First-principles data

Crystal; Symmetry; Case; Functional; Remark; Result
cubic carbon diselenide; Pa-3; -; r2SCAN+rVV10; -; atomic volume 17.2 Å³ per atom
Sc3Rh4Sb; R-3m; -; r2SCAN; elastically unstable; density ρ 8.38 g/cm3
C14H16CuN2O6; P-1; -; r2SCAN+rVV10; -; magnetization M 0.03 μ_B/atom
Hf3Pd2PtGa3; P-6; -; r2SCAN; -; "average atomic basin volume of hafnium from Bader analysis 13.7 Å^3; average atomic basin volume of palladium from Bader analysis 20.6 Å^3; average atomic basin volume of platinum from Bader analysis 23.8 Å^3; average atomic basin volume of gallium from Bader analysis 15.9 Å^3"
Bi6Zn3Fe4O24; P-1; -; r2SCAN+U; -; electron band mass 0.32 m₀
Fr3Ge2Cl7; I4/mmm; -; r2SCAN+rVV10; -; electron band mass 0.32 m₀
orthorhombic NbICl₃; Immm; -; HSE06, with r2SCAN's spin-orbit correction; -; theoretical absorber energy bandgap (Eg) in the photodiode 1.98 eV
Fm-3m SrSe(100) on R-3m CuCrO2(11-20); -; -; r2SCAN+rVV10; -; "work of interfacial separation 0.925 J/m²; minimum interfacial distance 2.56 Å; interface dipole -0.638 eV"
tetragonal lanthanum cobalt germanide LaCoGe; P4/nmm; -; r2SCAN; -; "average frequency weighted by the La partial VDOS 106 cm⁻¹; average frequency weighted by the Co partial VDOS 165 cm⁻¹; average frequency weighted by the Ge partial VDOS 161 cm⁻¹"
trigonal rubidium magnesium scandium chloride RbMgScCl₆; P-31c; evaluated at temperature T = 300 K; r2SCAN+rVV10; -; "frequency below which phonons contribute 50% of κL 32 cm⁻¹; frequency below which phonons contribute 90% of κL 141 cm⁻¹"
Mn0.5Fe0.5CoP; Pnma; random alloy; r2SCAN; -; "alloy formation energy relative to the end members 1.7 meV/atom; mixing enthalpy interaction parameter 0.020 eV per shared site; net spin moment ms 0.90 μ_B/atom; density ρ 7.27 g/cm3; excess volume relative to Vegard's law 0.4 %"
orthorhombic Ti₃GeO₈; Immm; -; G₀W₀@r2SCAN, before the exciton; -; theoretical fundamental gap from G0W0 without electron–hole interaction 3.15 eV
trigonal CaAl₂Ge₂O₈; P-3; n-type conduction; HSE06 + SOC; -; "Seebeck coefficient S at T = 900 K and doping concentration 1e+18 cm⁻³ -532 μV/K; Seebeck coefficient S at T = 900 K and doping concentration 1e+19 cm⁻³ -335 μV/K; Seebeck coefficient S at T = 900 K and doping concentration 1e+20 cm⁻³ -154 μV/K"
monoclinic Au₂Ge₂BiSb; Pm; -; HSE06; doubtful: it relaxed to a cell whose proportions differ from the given one's by over 8%; lowest zone-centre optic mode frequency (negative when imaginary) 36.62 cm⁻¹
KCaHgCl5; C2/c; -; r2SCAN+rVV10; -; "Vzz(K) 1.84 ×10²¹ V/m²; K-site field-gradient asymmetry parameter 0.22; K quadrupolar coupling constant CQ (absolute value) 2.68 MHz; highest NQR transition frequency for K 1.35 MHz; Vzz(Ca) -2.37 ×10²¹ V/m²; Ca-site field-gradient asymmetry parameter 0.14"
monoclinic calcium nickel nitride Ca₂NiN₂; C2/m; -; r2SCAN; -; "Ni 3d PDOS per atom integrated over occupied states 8.5; Ni 3d-band center vs. EF (occupied states) -2.68 eV; N 2p PDOS per atom integrated over occupied states 4.6; N 2p-band center vs. EF (occupied states) -3.20 eV"
trigonal calcium indium sulfide Ca₂In₂S₅; P-3m1; -; r2SCAN+rVV10; -; "Ca c-axis RMS displacement at 298 K 0.111 Å; 298 K rms displacement ⟨u_⊥c²⟩^(1/2) of calcium atoms 0.101 Å; In c-axis RMS displacement at 298 K 0.117 Å; 298 K rms displacement ⟨u_⊥c²⟩^(1/2) of indium atoms 0.110 Å; S c-axis RMS displacement at 298 K 0.112 Å; 298 K rms displacement ⟨u_⊥c²⟩^(1/2) of sulfur atoms 0.108 Å"
monoclinic LiMg₃B₈C₈; P2; -; r2SCAN; -; E_form -0.18 eV per atom
triclinic C₁₂H₁₄N₄NiO₆; P-1; -; r2SCAN+rVV10; -; "C44 11.0 GPa; C55 20.9 GPa; C66 11.6 GPa; C14 10.0 GPa; C15 -16.7 GPa; C16 -13.4 GPa"
cubic GaMo₄Se₈; -; -; r2SCAN; -; "average atomic basin volume of gallium from Bader analysis 14.7 Å^3; average atomic basin volume of molybdenum from Bader analysis 14.2 Å^3; average atomic basin volume of selenium from Bader analysis 24.7 Å^3"
monoclinic Ba₃Au₂Al₄ intermetallic; C2/m; -; r2SCAN; -; "⟨q_Bader⟩(Ba) 1.17 e; ⟨q_Bader⟩(Au) -2.47 e; ⟨q_Bader⟩(Al) 0.36 e"
orthorhombic Y₄SbS₃; Cmmm; -; r2SCAN; -; "C44 33.8 GPa; C55 90.7 GPa; C66 33.3 GPa"
VCoRhZn; F-43m; -; r2SCAN; -; "V 3d PDOS per atom integrated over occupied states 3.9; V 3d-band center vs. EF (occupied states) -2.45 eV; Co 3d PDOS per atom integrated over occupied states 7.8; Co 3d-band center vs. EF (occupied states) -2.42 eV; Rh 4d PDOS per atom integrated over occupied states 8.4; Rh 4d-band center vs. EF (occupied states) -3.37 eV"
YAgTe2; Amm2; -; r2SCAN+rVV10; -; density of states at the Fermi energy 0.18 per eV per atom